DFT results

r²SCAN+rVV10 with HSE06 band edges gives Pnma ThSe2(001) on Fd-3m Si(111) a ΔE_v (ThSe2 relative to Si) of -0.352 eV and a ΔE_c (ThSe2 relative to Si) of -0.417 eV.
r2SCAN gives ZrCo2As2 [I4/mmm] (cell parameters taken from ZrCo2P2) a lowest optical-branch frequency at the BZ center (negative for an imaginary mode) of 150.4 cm^-1.